Ca$_{4}$Si$_{2}$O$_{7}$F$_{2}$ (space group P2$_{1}$/c, #14), Ca vacancy, site 4e at 0.33 0.14 0.92
functional: r²SCAN with HSE06 band edges
remark: further charges may be stable
zero-phonon line (ZPL) for electron capture at q = -1: 4.05 eV
lattice relaxation energy for electron capture by the -1 charge state: 1.43 eV
mean phonon energy ħω for electron capture at q = -1: 71 meV
lower limit of the Huang-Rhys parameter for electron capture at q = -1: 20.0
classical NMP barrier (e⁻ capture, initial charge state -1): 1.20 eV
emission peak energy for radiative electron capture in charge state -1: 2.62 eV

Cs$_{2}$Ac$_{2}$ZrSe$_{6}$ (space group C2/m, #12), Cr substituting for Zr
functional: r²SCAN+rVV10 with HSE06 band edges
zero-phonon line (ZPL) for electron capture at q = +1: 1.96 eV
lattice relaxation energy for electron capture by the +1 charge state: 1.27 eV
mean phonon energy ħω for electron capture at q = +1: 23 meV
classical NMP barrier (e⁻ capture, initial charge state +1): 0.09 eV
emission peak energy for radiative electron capture in charge state +1: 0.69 eV
FWHM at 300 K of the luminescence from electron capture by a centre of charge +1: 0.62 eV

2H-silicon carbide (space group P6$_{3}$mc, #186), C self-interstitial
functional: r²SCAN with HSE06 band edges
zero-phonon line (ZPL) for electron capture at q = +1: 1.68 eV
lattice relaxation energy for electron capture by the +1 charge state: 0.44 eV
mean phonon energy ħω for electron capture at q = +1: 117 meV
lower limit of the Huang-Rhys parameter for electron capture at q = +1: 3.7
classical NMP barrier (e⁻ capture, initial charge state +1): 0.89 eV
emission peak energy for radiative electron capture in charge state +1: 1.25 eV

NaSn2(PO4)3 (space group R-3c), Cr on Sn's site
functional: r²SCAN with HSE06 band edges
zero-phonon line (ZPL) for electron capture at q = 0: 3.22 eV
lattice relaxation energy for electron capture by the 0 charge state: 0.90 eV
mean phonon energy ħω for electron capture at q = 0: 118 meV
lower limit of the Huang-Rhys parameter for electron capture at q = 0: 7.6
classical NMP barrier (e⁻ capture, initial charge state 0): 1.50 eV
emission peak energy for radiative electron capture in charge state 0: 2.32 eV

wurtzite-stannite Cu2CdGeS4 (space group Pmn21), Sb on Ge's site
functional: r²SCAN with HSE06 band edges
zero-phonon line (ZPL) for hole capture at q = 0: 0.90 eV
E$_{rel}$ (h⁺ capture at q = 0): 0.28 eV
⟨ħω⟩ (h⁺ capture, initial q = 0): 30 meV
HR factor S, lower limit (h⁺ capture, charge state 0): 9.2
classical activation energy for non-radiative capture of a hole by the defect with charge 0: 0.35 eV
luminescence band maximum for radiative capture of a hole by the defect with charge 0: 0.62 eV

Be$_{2}$Ge$_{2}$As$_{3}$P (space group C2, #5), O substituting for As, site 4c at 0.25 0.24 0.22
functional: r²SCAN with HSE06 band edges
zero-phonon line (ZPL) for electron capture at q = 0: 0.73 eV
lattice relaxation energy for electron capture by the 0 charge state: 0.42 eV
mean phonon energy ħω for electron capture at q = 0: 28 meV
lower limit of the Huang-Rhys parameter for electron capture at q = 0: 15.2
classical NMP barrier (e⁻ capture, initial charge state 0): 0.06 eV

Al$_{2}$TeSe$_{2}$ (space group I4$_{1}$md, #109), Te-on-Se antisite
functional: r²SCAN+rVV10 with HSE06 band edges
remark: further charges may be stable
zero-phonon line (ZPL) for hole capture at q = -2: 3.02 eV
E$_{rel}$ (h⁺ capture at q = -2): 0.96 eV
⟨ħω⟩ (h⁺ capture, initial q = -2): 27 meV
HR factor S, lower limit (h⁺ capture, charge state -2): 35.8
classical activation energy for non-radiative capture of a hole by the defect with charge -2: 1.10 eV
luminescence band maximum for radiative capture of a hole by the defect with charge -2: 2.06 eV

pabstite (BaSnSi3O9), tin-on-silicon antisite (SnSi)
functional: r²SCAN with HSE06 band edges
zero-phonon line (ZPL) for electron capture at q = +1: 4.89 eV
lattice relaxation energy for electron capture by the +1 charge state: 1.36 eV
mean phonon energy ħω for electron capture at q = +1: 68 meV
classical NMP barrier (e⁻ capture, initial charge state +1): 2.29 eV
emission peak energy for radiative electron capture in charge state +1: 3.53 eV
FWHM at 300 K of the luminescence from electron capture by a centre of charge +1: 0.77 eV

AlTaO4 (space group Pbcn), Ta vacancy
functional: r²SCAN with HSE06 band edges
zero-phonon line (ZPL) for electron capture at q = -4: 2.90 eV
lattice relaxation energy for electron capture by the -4 charge state: 1.79 eV
mean phonon energy ħω for electron capture at q = -4: 66 meV
lower limit of the Huang-Rhys parameter for electron capture at q = -4: 27.1
classical NMP barrier (e⁻ capture, initial charge state -4): 0.17 eV
emission peak energy for radiative electron capture in charge state -4: 1.11 eV

thortveitite-type indium disilicate, In self-interstitial
functional: r²SCAN with HSE06 band edges
remark: further charges may be stable
zero-phonon line (ZPL) for hole capture at q = +1: 2.91 eV
E$_{rel}$ (h⁺ capture at q = +1): 1.14 eV
⟨ħω⟩ (h⁺ capture, initial q = +1): 56 meV
HR factor S, lower limit (h⁺ capture, charge state +1): 20.5
classical activation energy for non-radiative capture of a hole by the defect with charge +1: 0.68 eV
luminescence band maximum for radiative capture of a hole by the defect with charge +1: 1.77 eV

boron nitride (space group F$\bar{4}$3m, #216), H interstitial
functional: r²SCAN with HSE06 band edges
zero-phonon line (ZPL) for hole capture at q = -1: 3.90 eV
⟨ħω⟩ (h⁺ capture, initial q = -1): 118 meV
luminescence band maximum for radiative capture of a hole by the defect with charge -1: 2.61 eV

ferroelectric lithium niobate (space group R3c, #161), O vacancy
functional: r²SCAN with HSE06 band edges
remark: further charges may be stable
zero-phonon line (ZPL) for hole capture at q = +1: 4.04 eV
E$_{rel}$ (h⁺ capture at q = +1): 0.80 eV
⟨ħω⟩ (h⁺ capture, initial q = +1): 68 meV
HR factor S, lower limit (h⁺ capture, charge state +1): 11.8
classical activation energy for non-radiative capture of a hole by the defect with charge +1: 3.26 eV
luminescence band maximum for radiative capture of a hole by the defect with charge +1: 3.24 eV

ZnSiAsP (space group I2$_{1}$2$_{1}$2$_{1}$, #24), P vacancy
functional: r²SCAN with HSE06 band edges
zero-phonon line (ZPL) for hole capture at q = -1: 1.06 eV
E$_{rel}$ (h⁺ capture at q = -1): 0.49 eV
⟨ħω⟩ (h⁺ capture, initial q = -1): 13 meV
HR factor S, lower limit (h⁺ capture, charge state -1): 36.4
classical activation energy for non-radiative capture of a hole by the defect with charge -1: 0.17 eV
luminescence band maximum for radiative capture of a hole by the defect with charge -1: 0.58 eV

Sr$_{3}$Sc$_{2}$O$_{6}$ (space group I4/mmm, #139), O vacancy, site 8g at 0 0.5 0.08
functional: r²SCAN with HSE06 band edges
remark: further charges may be stable
zero-phonon line (ZPL) for hole capture at q = +1: 2.88 eV
E$_{rel}$ (h⁺ capture at q = +1): 1.16 eV
⟨ħω⟩ (h⁺ capture, initial q = +1): 53 meV
HR factor S, lower limit (h⁺ capture, charge state +1): 21.8
classical activation energy for non-radiative capture of a hole by the defect with charge +1: 0.63 eV
luminescence band maximum for radiative capture of a hole by the defect with charge +1: 1.72 eV

YScO3 (space group P63cm), N on O's site, site 4b at 1/3 2/3 0.25
functional: r²SCAN with HSE06 band edges
zero-phonon line (ZPL) for electron capture at q = 0: 2.83 eV
lattice relaxation energy for electron capture by the 0 charge state: 1.27 eV
mean phonon energy ħω for electron capture at q = 0: 55 meV
lower limit of the Huang-Rhys parameter for electron capture at q = 0: 23.0
classical NMP barrier (e⁻ capture, initial charge state 0): 0.47 eV
emission peak energy for radiative electron capture in charge state 0: 1.55 eV

thorium nitride bromide (space group P4/nmm, #129), Mn substituting for Th
functional: r²SCAN+rVV10 with HSE06 band edges
remark: further charges may be stable
zero-phonon line (ZPL) for hole capture at q = -2: 2.84 eV
E$_{rel}$ (h⁺ capture at q = -2): 0.80 eV
⟨ħω⟩ (h⁺ capture, initial q = -2): 60 meV
HR factor S, lower limit (h⁺ capture, charge state -2): 13.3
luminescence band maximum for radiative capture of a hole by the defect with charge -2: 2.04 eV

Na$_{6}$CdCl$_{8}$ (space group Fm$\bar{3}$m, #225), Ag substituting for Cd
functional: r²SCAN with HSE06 band edges
remark: further charges may be stable
zero-phonon line (ZPL) for electron capture at q = 0: 3.32 eV

ZnAlON (space group Pmc2$_{1}$, #26), O vacancy
functional: r²SCAN with HSE06 band edges
remark: further charges may be stable
zero-phonon line (ZPL) for electron capture at q = +1: 1.99 eV
lattice relaxation energy for electron capture by the +1 charge state: 0.93 eV
mean phonon energy ħω for electron capture at q = +1: 44 meV
lower limit of the Huang-Rhys parameter for electron capture at q = +1: 21.1
classical NMP barrier (e⁻ capture, initial charge state +1): 0.31 eV
emission peak energy for radiative electron capture in charge state +1: 1.07 eV

molybdenite (molybdenum disulfide) (space group P6$_{3}$/mmc, #194), Co substituting for Mo
functional: r²SCAN+rVV10 with HSE06 band edges
zero-phonon line (ZPL) for electron capture at q = 0: 0.80 eV
lattice relaxation energy for electron capture by the 0 charge state: 0.11 eV
mean phonon energy ħω for electron capture at q = 0: 27 meV
lower limit of the Huang-Rhys parameter for electron capture at q = 0: 4.1
classical NMP barrier (e⁻ capture, initial charge state 0): 1.06 eV
emission peak energy for radiative electron capture in charge state 0: 0.69 eV

ordered Mg$_{0.25}$Zn$_{0.75}$O (space group Pmn2$_{1}$, #31), O self-interstitial
functional: r²SCAN with HSE06 band edges
zero-phonon line (ZPL) for electron capture at q = +1: 2.35 eV
lattice relaxation energy for electron capture by the +1 charge state: 0.72 eV
mean phonon energy ħω for electron capture at q = +1: 98 meV
lower limit of the Huang-Rhys parameter for electron capture at q = +1: 7.4
classical NMP barrier (e⁻ capture, initial charge state +1): 0.92 eV
emission peak energy for radiative electron capture in charge state +1: 1.63 eV

RbNaS (space group P4/nmm, #129), Rb vacancy
functional: r²SCAN+rVV10 with HSE06 band edges
remark: further charges may be stable
zero-phonon line (ZPL) for electron capture at q = 0: 2.70 eV
lattice relaxation energy for electron capture by the 0 charge state: 0.56 eV
mean phonon energy ħω for electron capture at q = 0: 23 meV
lower limit of the Huang-Rhys parameter for electron capture at q = 0: 24.7
classical NMP barrier (e⁻ capture, initial charge state 0): 2.02 eV
emission peak energy for radiative electron capture in charge state 0: 2.13 eV

orthorhombic silicon disulfide, P substituting for Si
functional: r²SCAN+rVV10 with HSE06 band edges
zero-phonon line (ZPL) for hole capture at q = 0: 2.04 eV
E$_{rel}$ (h⁺ capture at q = 0): 0.83 eV
⟨ħω⟩ (h⁺ capture, initial q = 0): 37 meV
HR factor S, lower limit (h⁺ capture, charge state 0): 22.1
classical activation energy for non-radiative capture of a hole by the defect with charge 0: 0.45 eV
luminescence band maximum for radiative capture of a hole by the defect with charge 0: 1.22 eV

GaAlO$_{3}$ (space group Pna2$_{1}$, #33), Mg substituting for Al, site 4a at 0.19 0.16 0.41
functional: r²SCAN with HSE06 band edges
remark: further charges may be stable
zero-phonon line (ZPL) for electron capture at q = 0: 3.42 eV
lattice relaxation energy for electron capture by the 0 charge state: 1.45 eV
mean phonon energy ħω for electron capture at q = 0: 66 meV
lower limit of the Huang-Rhys parameter for electron capture at q = 0: 22.0
classical NMP barrier (e⁻ capture, initial charge state 0): 0.66 eV
emission peak energy for radiative electron capture in charge state 0: 1.96 eV

BaY$_{2}$Si$_{2}$O$_{7}$F$_{2}$ (space group P$\bar{1}$, #2), Ba vacancy
functional: r²SCAN with HSE06 band edges
zero-phonon line (ZPL) for electron capture at q = -1: 4.93 eV
lattice relaxation energy for electron capture by the -1 charge state: 1.27 eV
mean phonon energy ħω for electron capture at q = -1: 71 meV
lower limit of the Huang-Rhys parameter for electron capture at q = -1: 18.1
classical NMP barrier (e⁻ capture, initial charge state -1): 2.63 eV
emission peak energy for radiative electron capture in charge state -1: 3.66 eV